First-principles data

When Ti4NbSiSb2 [I4/mcm, no. 140] is calculated with r²SCAN, the formation energy is -0.64 eV per atom.
We ran r²SCAN on Ir2VO6 [P4_2/mnm, no. 136] and found that its average volume per atom is 10.4 Å³ per atom.
When YMg4Ru [Cmmm, no. 65] is calculated with r²SCAN, the mean Bader atomic volume of yttrium is 17.2 Å^3, the mean Bader atomic volume of magnesium is 16.6 Å^3 and the mean Bader atomic volume of ruthenium is 45.7 Å^3.
We ran r²SCAN on the In(3d) photoemission peak of InVO4 [C2/m, no. 12] (reference: indium, in space group 139) and found that its core-level binding energy referenced to the VBM is 442.76 eV, its core-level shift is -1.14 eV, its initial-state contribution to the binding energy shift is -2.69 eV and its final-state contribution to the core-level shift is 1.56 eV.
We ran GGA-PBEsol on a (100) slab of FeNi5Ga2 [I4/mmm, no. 139] (slab thickness = 7.3 Å) and found that its calculated band gap is 0.00 eV.
When Ta3NbTe8 [R-3m] is calculated with r2SCAN+rVV10, the exfoliation energy normalised by in-plane area is 23.4 meV/Å², the layer exfoliation energy (ΔE_exf) is 92 meV per atom, the exfoliation energy for a more favorable stacking order is 24.1 meV/Å², the monolayer DOS at EF is 0.59 per eV per atom and the monolayer WF is 4.58 eV.
We ran r²SCAN on WMo2CrC4 [Pmm2, no. 25] (Pmm2-type order, 44% pairs of dissimilar atoms) and found that its electronic DOS in a window of about ±0.4 eV centered on the Fermi energy is 0.238 states/eV per atom.
We ran r2SCAN+rVV10 on Cu2SiS3 (010) on PbTe (110) and found that its work of separation per unit area is 0.469 J/m^2, its shortest nearest-neighbour distance across the interface is 2.52 Å and its interface dipole (ID) is 0.899 eV.
We ran r2SCAN+U on Co2ZrGe4O12 [P4/nbm, no. 125] and found that its average volume per atom is 11.6 Å³ per atom.
When CuFeO2 (01-12) on SrHCl (001) is calculated with r2SCAN+rVV10, the work of separation per unit area is 0.374 J/m^2, the shortest nearest-neighbour distance across the interface is 2.71 Å and the interface dipole (ID) is 0.124 eV.
We ran r²SCAN on LiAlSi4O10 [P2/c] and found that its Li phonon band center is 426 cm-1, its Al phonon band center is 499 cm-1, its Si phonon band center is 612 cm-1 and its O phonon band center is 526 cm-1.
When Ti2Nb2VB6 [Cmmm] is calculated with r²SCAN, the resistivity × MFP, worst axis is 35.9 ×10⁻¹⁶ Ω m².
When Nb on Ti's site next to Y on Ti's site in anatase TiO2 [I41/amd] is calculated with r²SCAN (remark: the host may rearrange around Nb_Ti–Y_Ti(+2); the host may rearrange around Y_Ti(+1)), the binding energy of the complex ((Nb_{Ti}-Y_{Ti})^{+2} formed from Nb_{Ti}^{+1} + Y_{Ti}^{+1}, positive = bound) is -0.05 eV.
We ran r²SCAN on a (10-14) slab of Sr6Ga5N [R-3c, no. 167] and found that its surface energy γ is 0.65 J/m^2.
We ran r²SCAN on ZrRh3Ge2 [P6_3/mmc, no. 194] and found that its average interband ε₂ between 800 and 2500 nm is 25.
We ran r²SCAN on Mg2Ag3Al [Cmmm, no. 65] (remark: metallic, and in good metals electrons carry most of the heat) and found that its bulk-to-shear modulus ratio is 2.29, its speed of sound (longitudinal) is 4.49 km s⁻¹, its shear wave velocity is 2.36 km s⁻¹, its average sound speed v_avg is 2.64 km s⁻¹, its Debye temperature is 304 K and its κ_min is 0.77 W/m-K.
When Ni9GaAl2 [P4/mmm, no. 123] is calculated with r²SCAN, the elastic modulus c11 is 274 GPa, the elastic modulus c12 is 167 GPa, the elastic modulus c13 is 167 GPa, the elastic modulus c33 is 274 GPa, the elastic modulus c44 is 147 GPa and the elastic modulus c66 is 147 GPa.
We ran r²SCAN on a randomly mixed alloy of V3Si0.5Ir0.5 [Pm-3n, no. 223] and found that its mixing energy per atom (ΔE_mix) is 5.3 meV per atom, its Ω (regular solution model) is 0.084 eV per shared site, its net spin moment ms is 0.00 μ_B/atom, its theoretical density is 8.32 g/cm3 and its excess volume relative to Vegard's law is 0.0 %.
When SrNi2(PO4)2 [R-3] is calculated with r2SCAN+U, the electric field gradient (EFG) Vzz at strontium nuclei is 4.92 ×10²¹ V/m², the ηQ(Sr) is 0.00, the magnitude of CQ(Sr) is 36.3 MHz, the position of the highest-frequency peak in the strontium NQR spectrum is 6.04 MHz, the electric field gradient (EFG) Vzz at nickel nuclei is 0.18 ×10²¹ V/m² and the ηQ(Ni) is 0.00.
We ran r2SCAN with HSE06 band edges on a lithium-for-zinc substitution in Zn2SnO4 [Cmmm, no. 65] (remark: further charges may be stable) and found that its unpaired electron count at charge 0 is 1 and its unpaired electron count at charge -1 is 0.00.
When CaAuSn [Imm2, no. 44] is calculated with r²SCAN, the a-axis resistivity at room temperature is 36 μΩ-cm, the resistivity ρb at room temperature is 30 μΩ-cm and the ρ (I ∥ c) at room temperature is 40 μΩ-cm.
When HfTa3N6 [P2_1/m, no. 11] is calculated with r²SCAN, the position of the reflectivity dip is 710 nm and the dip reflectivity R_dip is 25 %.
When Ti2Ni2Pt2ZnAl [P-4m2, no. 115] is calculated with r²SCAN, the DOS at EF is 0.70 per eV per atom.
When Ba2SrGa2Al3 [P6_3/mmc, no. 194] is calculated with r²SCAN, the CIE 1976 lightness is 77, the redness (a*) is 0.00, the color parameter b* is 0.00 and the CIELAB chroma C* is 0.00.